DFT results

Task: estimate the r2SCAN result for ScPt9In2 (P4/mmm).
Answer: DOS at the Fermi level 0.72 per eV per atom

Task: estimate the r2SCAN result for Pt2IrNb3 (P4/mmm).
Answer: DOS at the Fermi level 0.61 per eV per atom

Task: estimate the r2SCAN result for RuSmGe (Pnma).
Answer: DOS at the Fermi level 0.66 per eV per atom

Task: estimate the r2SCAN result for Sn3Ir2NiSc3 (P-62m).
Answer: DOS at the Fermi level 0.19 per eV per atom

Q: What does r2SCAN give for Au4Ag2La3 (C2/m)?
A: The DOS at the Fermi level is 0.76 per eV per atom.

Q: What does r2SCAN give for SnAlPt (F-43m)?
A: The DOS at the Fermi level is 0.33 per eV per atom.

Q: What does r2SCAN give for AgSrBa (Pbca)?
A: The DOS at the Fermi level is 0.84 per eV per atom.

Q: What does r2SCAN give for Zn8Au3Cu3 (P-1)?
A: The DOS at the Fermi level is 0.26 per eV per atom.

Q: What does r2SCAN give for Sn2RuLa3 (Pnma)?
A: The DOS at the Fermi level is 0.69 per eV per atom.

Task: estimate the r2SCAN result for Al4CuIrCa2 (Amm2).
Answer: DOS at the Fermi level 0.38 per eV per atom

Q: What does r2SCAN give for CuNiCo4S8 (F-43m)?
A: The DOS at the Fermi level is 0.42 per eV per atom.

Q: What does r2SCAN give for Hf4ScN5 (R-3m)?
A: The DOS at the Fermi level is 0.28 per eV per atom.